First-principles data

Q: What does r2SCAN meta-GGA give for PdPtGe2 (P21/m)?
A: The elastic stiffness constant C44 is 66.9 GPa, the elastic stiffness constant C55 is 85.3 GPa, the elastic stiffness constant C66 is 68.5 GPa, the elastic stiffness constant C15 is 1.3 GPa, the elastic stiffness constant C25 is 4.5 GPa and the elastic stiffness constant C35 is 2.0 GPa.

Task: estimate the r2SCAN meta-GGA result for PdLaGeN (P4/nmm).
Answer: elastic stiffness constant C11 155 GPa, elastic stiffness constant C12 101 GPa, elastic stiffness constant C13 104 GPa, elastic stiffness constant C33 250 GPa, elastic stiffness constant C44 66.7 GPa and elastic stiffness constant C66 51.3 GPa

Task: estimate the r2SCAN meta-GGA result for PtPd3Ba4 (Pmm2).
Answer: elastic stiffness constant C11 58.1 GPa, elastic stiffness constant C12 26.7 GPa, elastic stiffness constant C13 26.1 GPa, elastic stiffness constant C22 54.8 GPa, elastic stiffness constant C23 30.8 GPa and elastic stiffness constant C33 49.0 GPa

Task: estimate the r²SCAN+rVV10 result for RbNa2AsS4 (I-42m).
Answer: elastic stiffness constant C11 54.8 GPa, elastic stiffness constant C12 20.1 GPa, elastic stiffness constant C13 15.0 GPa, elastic stiffness constant C33 30.5 GPa, elastic stiffness constant C44 9.6 GPa and elastic stiffness constant C66 4.7 GPa

Task: estimate the r²SCAN+U result for double perovskite CrCa2SbO6.
Answer: elastic stiffness constant C44 111 GPa, elastic stiffness constant C55 92.8 GPa, elastic stiffness constant C66 105 GPa, elastic stiffness constant C15 0.3 GPa, elastic stiffness constant C25 -1.6 GPa and elastic stiffness constant C35 5.5 GPa

Q: What does r2SCAN meta-GGA give for GaInHf4P2 (P-6m2)?
A: The elastic stiffness constant C11 is 185 GPa, the elastic stiffness constant C12 is 80.7 GPa, the elastic stiffness constant C13 is 89.3 GPa, the elastic stiffness constant C33 is 194 GPa and the elastic stiffness constant C44 is 95.0 GPa.

Q: What does r2SCAN meta-GGA give for Sc3CNS (P-3m1)?
A: The elastic stiffness constant C11 is 266 GPa, the elastic stiffness constant C12 is 109 GPa, the elastic stiffness constant C13 is 69.2 GPa, the elastic stiffness constant C33 is 302 GPa, the elastic stiffness constant C44 is 107 GPa and the elastic stiffness constant C14 is -6.7 GPa.

Task: estimate the r²SCAN+rVV10 result for C20H24N6NiO4 (P-1).
Answer: elastic stiffness constant C11 18.0 GPa, elastic stiffness constant C12 10.4 GPa, elastic stiffness constant C13 12.3 GPa, elastic stiffness constant C22 32.7 GPa, elastic stiffness constant C23 11.4 GPa and elastic stiffness constant C33 14.3 GPa

Task: estimate the r2SCAN meta-GGA result for Ga4Ir2Sc3 (C2/m).
Answer: elastic stiffness constant C44 48.2 GPa, elastic stiffness constant C55 79.5 GPa, elastic stiffness constant C66 59.5 GPa, elastic stiffness constant C15 -22.2 GPa, elastic stiffness constant C25 -34.7 GPa and elastic stiffness constant C35 -5.7 GPa

Task: estimate the r2SCAN meta-GGA result for Ir2PtGe4 (C2/m).
Answer: elastic stiffness constant C46 -5.5 GPa

Task: estimate the r2SCAN meta-GGA result for AuPt4La (F-43m).
Answer: elastic stiffness constant C11 246 GPa, elastic stiffness constant C12 141 GPa and elastic stiffness constant C44 76.7 GPa

Task: estimate the r2SCAN meta-GGA result for V5S8 (P-1).
Answer: elastic stiffness constant C24 2.1 GPa, elastic stiffness constant C25 -3.8 GPa, elastic stiffness constant C26 -8.4 GPa, elastic stiffness constant C34 7.4 GPa, elastic stiffness constant C35 -0.8 GPa and elastic stiffness constant C36 0.3 GPa